Simulation summary

| compound | symmetry | theory | result |
|---|---|---|---|
| Ba8Sb4H2O | I4/mmm | r2SCAN+rVV10 | percent expansion of the a axis for 1% volume expansion 0.33; linear strain along c (%) per 1% increase in volume 0.33 |
| pilsenite (Bi4Te3) | - | r2SCAN+rVV10 | percent expansion of the a axis for 1% volume expansion 0.20; linear strain along c (%) per 1% increase in volume 0.61 |
| defect chalcopyrite CdAl2Te4 | I-4 | r2SCAN+rVV10 | percent expansion of the a axis for 1% volume expansion 0.38; linear strain along c (%) per 1% increase in volume 0.24 |
| beta-Ba2TiO4 | - | DFT (r2SCAN) | percent expansion of the a axis for 1% volume expansion 0.41; relative change in lattice constant b (%) for a volume expansion of 1% 0.26; linear strain along c (%) per 1% increase in volume 0.31 |
| wurtzite-derived Zn3WN4 | - | DFT (r2SCAN) | percent expansion of the a axis for 1% volume expansion 0.33; relative change in lattice constant b (%) for a volume expansion of 1% 0.34; linear strain along c (%) per 1% increase in volume 0.32 |